Computed values

DFT-r2SCAN run on K₄BeAsP in R3m, no. 160 finished: unit-cell volume (hexagonal axes, 21 atoms) = 698.5 Å³
DFT-r2SCAN run on Mo₂W₃Al in Cm, no. 8 finished: unit-cell volume (Z = 2) = 187.3 Å³
PET-OMAD-S (machine-learned potential) run on CdZnSSe in R3m, no. 160 finished: unit-cell volume (hexagonal axes, 12 atoms) = 282.2 Å³
DFT-r2SCAN run on Mg₂Li in C2/c, no. 15 finished: unit-cell volume (Z = 4) = 257.2 Å³, volume per atom = 21.43 Å³
DFT-r2SCAN run on Zr2NS in P63/mmc finished: unit-cell volume = 120.0 Å³, number of atoms in the cell = 8
DFT-r2SCAN run on MoCo₃ in P4/mmm, no. 123 (remark: doubtful) finished: unit-cell volume (8 atoms) = 95.79 Å³
DFT-PBEsol run on LaBiIn₂O₆ in Pmn2₁, no. 31 finished: unit-cell volume (20 atoms) = 276.0 Å³
optB86b-vdW run on SrCuP in P6̄m2, no. 187 finished: unit-cell volume = 61.93 Å³, number of atoms in the cell = 3
BLYP run on GdPdBi in F-43m finished: unit-cell volume (Z = 4) = 330.4 Å³
MEAM (force field) run on MnNi₇ in Fm3̄m, no. 225 finished: unit-cell volume = 355.1 Å³, number of atoms in the cell = 32
EAM (force field) run on Ni3AgCu2Al8 in Pm (remark: doubtful: it relaxed to a cell whose proportions differ from the given one's by over 8%) finished: unit-cell volume (Z = 1) = 209.0 Å³
DFT-PBEsol run on CeIr2P2 in P4/nmm finished: unit-cell volume (Z = 2) = 161.3 Å³
rev-vdW-DF2 run on AlBNSb in P-6m2 finished: unit-cell volume = 70.73 Å³, number of formula units Z = 1
DFT-r2SCAN run on Pr₂Pd₂O₇ in Fd3̄m, no. 227 finished: unit-cell volume (88 atoms) = 1142 Å³, volume per atom = 12.98 Å³
rVV10 run on ZrPt₂S₃Se₃ in P3m1, no. 156 finished: unit-cell volume (Z = 1) = 195.1 Å³, volume per atom = 21.68 Å³
DFT-r2SCAN run on B2 YMg in Pm3̄m, no. 221 finished: unit-cell volume (Z = 1) = 55.51 Å³